crystal, space group, system, measured, theory, remark, E_vac − E_CBM [eV]
triclinic CaAsO3, "P-1, No. 2", "(10-1) surface plane, top layer As, then O, from the bulk band edges", -, hybrid DFT (HSE06), -, 1.14
tetragonal In2CdGeAs4, "I-42m, No. 121", "(101) surface plane, top layer a half-occupied layer of Cd, then As, from the bulk band edges", -, r2SCAN+rVV10, -, 4.71
orthorhombic La3Gd5O12 (lanthanum gadolinium oxide), "I2_12_12_1, No. 24", "(101) surface plane, top layer GdO, then O and Gd2O2, from the bulk band edges", -, DFT (r2SCAN), -, 0.78
M'-type TaYbO4, -, "(010) surface plane, top layer 2 O, then Yb, from the bulk band edges", -, DFT (r2SCAN), -, 6.89
Al2SiO4F2, Pnma, "(110) surface, ending in half a plane of O over Al, O, O, SiF2, AlO, AlO, SiF2, O, O, Al, 2 O and Al, from the bulk band edges", -, DFT (r2SCAN), -, 1.20
orthorhombic Na2CuCrF7 (sodium copper chromium fluoride), "Pnma, No. 62", "(001) surface plane, top layer 2 F, then NaCr, from the bulk band edges", -, r2SCAN+U, -, 4.46
monoclinic Ca2CoWO6 (calcium cobalt tungsten oxide), "P2_1/c, No. 14", "(001) surface plane, top layer a half-occupied layer of Ca2O2, then 2 O, from the bulk band edges", -, hybrid DFT (HSE06), -, 0.78
Ge2S3Se, -, "two-dimensional crystal, on the lattice of Sn2S3Se", -, DFT (r2SCAN), -, 6.05
tetragonal MgZrN2 (magnesium zirconium nitride), "I4_1/amd, No. 141", "(101) surface plane, 8.0 Å film", -, DFT (r2SCAN), -, 2.44
γ-MnO2, "C2/m, No. 12", "(001) surface plane, 10.5 Å film", "MnO2 (β, P42/mnm): surface electron affinity = 5.29 eV (pyrolytic, high vacuum after heat treatment)", r2SCAN+rVV10, not the ground state, 7.02
monoclinic Sr2Ti6O13 (strontium titanium oxide), "C2/m, No. 12", "(100) surface plane, top layer Sr, then O, from the bulk band edges", -, hybrid DFT (HSE06), -, 2.58
scheelite-type ReNaO4, -, "(112) surface plane, top layer O, then O, O and O, from the bulk band edges", -, DFT (r2SCAN), -, 4.30
tetragonal RbScO2 (rubidium scandium oxide), "I-42d, No. 122", "(110) surface plane, 4.2 Å film", -, DFT (PBEsol), -, 1.66
Ag2AlAsSe4, I-4, "(110) surface, ending in AgAlSe2 over Se, from the bulk band edges", -, r2SCAN+rVV10, -, 4.25
monoclinic Zn3Te2Se, "Cc, No. 9", "(13-3) surface plane, top layer a half-occupied layer of Zn, then Zn4Te4Se2, from the bulk band edges", -, r2SCAN+rVV10, -, 3.84
trigonal Mo2ZrO8, "P-31c, No. 163", "(0001) surface plane, top layer 3 O, then 3 Mo, from the bulk band edges", -, r2SCAN+rVV10, -, 5.62